Computed values

| Formula | Space group | System | Functional | Remark | Result |
|---|---|---|---|---|---|
| Ag2Ba2CuF14Zn | C2/c | - | r²SCAN+U | - | Zn 3d orbital occupancy per atom 10; DOS-weighted average of E − E_VBM over occupied Zn 3d states -3.50 eV; F 2p orbital occupancy per atom 5.7; DOS-weighted average of E − E_VBM over occupied F 2p states -2.53 eV |
| Ir2W | Pnma | - | DFT-r2SCAN | - | Fermi-level density of states 0.25 per eV per atom |
| Pb0.875Fe0.125S | Fm-3m | random alloy | r²SCAN+rVV10 | - | heat of formation -0.6 eV per atom |
| LiRb5Sb2 | P63/mmc | - | r²SCAN + SOC | - | SOC-induced valence-band spin splitting 0.00 meV; coefficient α of the SOC-induced valence-band spin splitting 0.00 eV Å; conduction-band spin splitting Δc 0.00 meV; conduction-band spin-splitting coefficient α 0.00 eV Å |
| Mg3Se4Zn | P-43m | - | DFT-r2SCAN | - | BTE-calculated LTC along the a axis at 300 K using r2SCAN 16.26 W/m-K; b-axis κl at T = 300 K obtained by solving the BTE with the r²SCAN functional 16.26 W/m-K; lattice thermal conductivity along the c axis at 300 K (BTE, r2SCAN) 16.26 W/m-K; Λ at κ_cum/κL = 0.5 (r2SCAN phonon BTE, 300 K) 132.9 nm; κL (avg., isotopically pure, 300 K, r2SCAN-BTE) 17.43 W/m-K; fractional four-phonon contribution to the inverse lifetime of heat-carrying phonons at 300 K from Boltzmann transport theory at the r2SCAN level 14.7 % |
| BaC4Ca3O12 | R32 | - | DFT-r2SCAN | signs depend on the cell's orientation | nonlinear optical coefficient d11 1.53 pm/V |
| B2CoNi | Pmn21 | - | r²SCAN+rVV10 | - | heat of formation -0.3 eV per atom |
| AlMgOP | Cmc21 | - | r²SCAN+rVV10 | - | heat of formation -1.8 eV per atom |
| Ca3WO6 | P21/c | holes | HSE06 + SOC | The holes are so heavy that they may hop rather than move in bands, which the calculation assumes | (PF/τ)_max (300 K) 17 ×10¹⁰ W/(m K² s); (PF/τ)_max (600 K) 19 ×10¹⁰ W/(m K² s); (PF/τ)_max (900 K) 18 ×10¹⁰ W/(m K² s) |
| C8F8 | I41/a | - | r²SCAN+rVV10 shifted to the HSE06 gap | - | long-wavelength limit of the optical refractive index n∞ 1.62; ion-clamped dielectric constant 2.63; index of refraction at 589 nm 1.65; long-wavelength birefringence 0.163; Δn(589 nm) 0.182; Abbe number Vd 28 |
| Cl6Fr2Sn | Fm-3m | - | r²SCAN+rVV10 | - | Sn 5s orbital occupancy per atom 1.1; DOS-weighted average of E − E_VBM over occupied Sn 5s states -7.39 eV; Sn 5p orbital occupancy per atom 1.8; Cl 3p orbital occupancy per atom 5.5; DOS-weighted average of E − E_VBM over occupied Cl 3p states -1.05 eV |
| Ge2IrLa5 | Pnma | - | DFT-r2SCAN | - | magnetic moment 0.0 μB/atom |